Simulation summary

crystal	symmetry	functional	theoretical energy gap, corrected for any spin-orbit coupling, minus the depth of the self-trapped electron state below the CBM [eV]
RbMoSbO<sub>6</sub>	#46	derived from HSE06, and from the study of self-trapping (r²SCAN, with the carrier's self-interaction removed), with any spin-orbit correction	2.41
alpha-Bi<sub>2</sub>O<sub>2</sub>(SeO<sub>3</sub>)	-	derived from HSE06, and from the study of self-trapping (r²SCAN+rVV10, with the carrier's self-interaction removed), with any spin-orbit correction	1.13